According to r²SCAN, La6Rh3Pd (P21/m) has a spectral bandwidth of optical hyperbolicity of 0.00 eV, a CIE 1976 a,b chroma of 2, a lightness index L* of 74, a red–green coordinate a* of 2, a b* of 0.0 and a lowest principal plasma energy of 1.80 eV. According to r²SCAN, GaPr2 (Pnma) has a spectral bandwidth of optical hyperbolicity of 0.00 eV, a CIE 1976 a,b chroma of 0.0, a lightness index L* of 80, a red–green coordinate a* of 0.00, a b* of 0.0 and a lowest principal plasma energy of 1.98 eV. At the r²SCAN level, Sc4CoNi2 (I4/mmm) shows a spectral bandwidth of optical hyperbolicity of 0.00 eV, a CIE 1976 a,b chroma of 2, a lightness index L* of 69.9, a red–green coordinate a* of 1, a b* of -1 and a lowest principal plasma energy of 2.51 eV. At the r²SCAN level, BaCu3Ni2 (Cmcm) shows a spectral bandwidth of optical hyperbolicity of 0.00 eV, a CIE 1976 a,b chroma of 4, a lightness index L* of 78.8, a red–green coordinate a* of 0.00, a b* of 4 and a lowest principal plasma energy of 1.88 eV. According to r²SCAN, TaTe5 (Cmcm) has a spectral bandwidth of optical hyperbolicity of 0.00 eV, a CIE 1976 a,b chroma of 7, a lightness index L* of 76, a red–green coordinate a* of 0.00, a b* of 7 and a lowest principal plasma energy of 0.94 eV. At the r2SCAN+rVV10 level, N2Y3 (R-3m) shows a spectral bandwidth of optical hyperbolicity of 0.06 eV, a CIE 1976 a,b chroma of 14, a lightness index L* of 58, a red–green coordinate a* of 5, a b* of 14 and a lowest principal plasma energy of 1.85 eV. According to r2SCAN+rVV10, InPbBi (Pnma) has a spectral bandwidth of optical hyperbolicity of 0.00 eV, a CIE 1976 a,b chroma of 1, a lightness index L* of 90.8, a red–green coordinate a* of 0.00, a b* of -1 and a lowest principal plasma energy of 4.99 eV.